Calculated properties

HSE06 hybrid DFT run on β-trisilicon tetranitride (P6₃/m), pair made of a magnesium atom occupying a silicon lattice site and an oxygen interstitial defect (remark: Mg_Si–O_i can rearrange into a lower defect; the host may rearrange around O_i(-2)) finished: binding energy (positive if they attract) (Fermi level at mid-gap) = -0.14 eV